Simulation summary

We ran r²SCAN+rVV10 on Ga<sub>2</sub>SbSe<sub>4</sub> [P4/nnc] and found that its κ<sub>lat</sub> along the a axis at 300 K from the phonon Boltzmann equation in r2SCAN is 1.88 W/m·K, its lattice thermal cond. κ<sub>latt</sub> ∥ b (T = 300 K, r2SCAN, Boltzmann eq.) is 1.88 W/m·K, its c-axis lattice thermal conductivity at 300 K from the Boltzmann transport equation with r2SCAN is 3.87 W/m·K, its Λ<sub>50</sub> at 300 K (phonon BTE, r2SCAN) is 61.6 nm, its Tr(κ<sub>L</sub>)/3 of the isotopically pure material at 300 K (BTE, r2SCAN functional) is 2.60 W/m·K and its four-phonon contribution to the total scattering rate of heat-carrying phonons at 300 K (BTE, r2SCAN) is 6.6 %.

When Cs<sub>2</sub>TlCuVTe<sub>4</sub> [Pna2<sub>1</sub>] is calculated with r2SCAN meta-GGA (remark: without scattering by spins), the κ<sub>lat</sub> along the a axis at 300 K from the phonon Boltzmann equation in r2SCAN is 0.20 W/m·K, the lattice thermal cond. κ<sub>latt</sub> ∥ b (T = 300 K, r2SCAN, Boltzmann eq.) is 0.20 W/m·K, the c-axis lattice thermal conductivity at 300 K from the Boltzmann transport equation with r2SCAN is 0.37 W/m·K, the Tr(κ<sub>L</sub>)/3 of the isotopically pure material at 300 K (BTE, r2SCAN functional) is 0.26 W/m·K and the r2SCAN Boltzmann-transport lattice thermal conductivity κ<sub>l</sub> along the best-conducting direction at 300 K is 0.37 W/m·K.